Task: estimate the r2SCAN+rVV10 result for Bi₃Te₃BrCl₂ (#185).
Answer: cell volume V 610.2 Å³ and number of atoms in the cell 18

Task: estimate the PBEsol result for Zn₆NiMn (#139).
Answer: unit cell volume (16 atoms) 204.7 Å³

Task: estimate the r2SCAN result for Na4Mn3ZrSe8 (R-3m).
Answer: volume of the conventional unit cell (hexagonal axes, 48 atoms) 1066 Å³

Task: estimate the r2SCAN result for SnAl₂ZnN₄ (#6).
Answer: volume of the conventional unit cell 95.40 Å³ and number of formula units Z 1

Task: estimate the LDA result for InCuSn₂ (#123).
Answer: unit cell volume (Z = 1) 85.71 Å³

Task: estimate the rVV10 result for CoMn₂S₂O₄ (#8).
Answer: unit cell volume (Z = 2) 235.8 Å³ and volume per atom 13.10 Å³

Q: What does PET-OMat-S (machine-learned potential) give for ZrHf₂C₃ (#12)?
A: The unit cell volume is 304.9 Å³ and the number of atoms in the cell is 24.

Q: What does r2SCAN give for HfTiNi2Cu2Ga2 (P-4m2)?
A: The volume of the unit cell is 107.3 Å³, the number of atoms in the cell is 8 and the volume per atom is 13.41 Å³.

Task: estimate the MACE-MPA-0+D3(BJ) (machine-learned potential) result for Sn₃HfS₈ (#164).
Answer: conventional cell volume 267.9 Å³ and number of atoms in the cell 12

Task: estimate the PET-OMat-S (machine-learned potential) result for rock-salt RbCl.
Answer: unit-cell volume (Z = 4) 301.1 Å³ and volume per atom 37.64 Å³

Q: What does BLYP give for AlB2-type ThSi₂?
A: The cell volume V (Z = 1) is 65.10 Å³.

Task: estimate the SevenNet-l3i5 (machine-learned potential) result for HfRbCsCl₆ (#216).
Answer: unit cell volume (Z = 4) 1192 Å³

Q: What does revPBE+D3 give for spinel Sc₂ZnS₄?
A: The conventional cell volume (Z = 8) is 1114 Å³.

Q: What does EAM (force field) give for AlCo₃W₂ (#65)?
A: The conventional cell volume (12 atoms) is 164.8 Å³.

Q: What does HSE06 give for IrLa₂ (#164)?
A: The volume of the conventional unit cell (Z = 1) is 107.7 Å³ and the volume per atom is 35.89 Å³.

Task: estimate the PBEsol result for AlPtIrMn (#216).
Answer: unit cell volume 222.4 Å³ and number of formula units Z 4